Formula  Symmetry  Case  Theory  Remark  Result
CaFeO3  R-3c  -  DFT-r2SCAN  -  average spin moment per Fe atom including induced moments 3.92 μ_B
V3Sn  Pm-3n  neutral Sn vacancy, Sn-rich  DFT-r2SCAN  ends as V on Sn's site beside a vacancy of V  change in net magnetisation 3.4 μ_B